Calculated properties

hexagonal BaSi₂ [P6/mmm, #191], Rb incorporated on the Ba sublattice, 1 of 12 replaced
functional: r²SCAN
N(E) within ~0.4 eV of E_F: 0.505 states/eV per atom

Au(001) on CaF2(110) (fluorite structure)
functional: r²SCAN+rVV10 with HSE06 band edges
barrier height Φ_Bn: 5.38 eV

SbB3O6 [C2]
functional: r²SCAN
shear modulus μ: 40.1 GPa
E-modulus: 98.2 GPa
Poisson's ratio σ: 0.22
crystal density: 3.76 g/cc
bulk modulus of elasticity: 40.7 GPa
A^U: 7.4

melt-quenched amorphous SnMgGaOx (Sn:Mg:Ga = 71:22:7)
functional: r²SCAN
remark: a learned potential made the glass
dielectric constant κ (static): 14.472

triclinic C₁₅H₁₇NO₂S [P1̄, #2]
functional: r²SCAN+rVV10
effective mass of electrons at an angle of 17° to [101̄]: 7.7 m₀
m_e* at 17° from b: 12 m₀
effective mass of electrons at an angle of 15° to [11̄1]: 33 m₀

monoclinic Sb₂O₅ [C2/c, #15], n-type carriers
functional: HSE06 + spin-orbit coupling
thermopower at 300 K for a doping level of 1e+18 cm⁻³: -324 uV/K
thermopower at 300 K for a doping level of 1e+19 cm⁻³: -144 uV/K
thermopower at 300 K for a doping level of 1e+20 cm⁻³: -39 uV/K

delafossite CuScO2 [R-3m], Mg on Cu's site
functional: r²SCAN with HSE06 band edges
300 K emission peak width (FWHM) for capture of a VBM hole by the 0 charge state: 0.42 eV

tetragonal BaSeS₂ [P4̄2₁m, #113], hole carriers
functional: r²SCAN + spin-orbit coupling
peak τ-scaled power factor σS²/τ at 300 K under the constraint abs(S) ≥ 100 μV K⁻¹: 9.7 ×10¹⁰ W/(m K² s)

LaScS3 [Cmcm], on the lattice of LaYS3
functional: PBEsol
remark: doubtful
total (electronic + ionic) dielectric constant: 29.7

tetragonal Hf₅VFe₄ [P4/mmm, #123]
functional: r²SCAN
Hf 5d electron count per atom (filled states): 3.1
centroid of the occupied Hf 5d PDOS (E_F = 0): -2.19 eV
V 3d electron count per atom (filled states): 3.8
centroid of the occupied V 3d PDOS (E_F = 0): -1.53 eV
Fe 3d electron count per atom (filled states): 6.9
centroid of the occupied Fe 3d PDOS (E_F = 0): -1.53 eV

monoclinic Ag₂V₃TeS₆ [Pm, #6]
functional: r²SCAN
N(E_F) including spin-orbit coupling: 0.17 per eV per atom

cubic MoMnRhGe [F4̄3m, #216]
functional: r²SCAN
Ge 4s electron count per atom (filled states): 1.3
centroid of the occupied Ge 4s PDOS (E_F = 0): -9.89 eV
Ge 4p electron count per atom (filled states): 2.9
centroid of the occupied Ge 4p PDOS (E_F = 0): -4.44 eV

tetragonal Ti₅WIr₄ [P4/mmm, #123]
functional: r²SCAN
electric field gradient V_zz at W: 24.0 ×10²¹ V/m²
(V_xx − V_yy)/V_zz at the W site: 0.00

CuCoSnSe4 [Imma]
functional: PBEsol+DMFT
largest long-lived d-shell local moment in the paramagnetic state: 0.146 Bohr magnetons
instantaneous d-shell moment (maximum over sites): 1.345 Bohr magnetons

cubic Au₄Sn₃ [I4̄3d, #220]
functional: r²SCAN
reflectivity at 450 nm: 80 %
reflectivity at 550 nm: 82 %
reflectivity at 633 nm: 81 %
reflectivity at 650 nm: 81 %

rhombohedral Mn₂Cr₃FeO₈ [R3̄m, #166], neutral missing Mn atom, 28-atom simulation cell
functional: vdW-DF-cx
largest on-site spin moment: 4.265 Bohr magnetons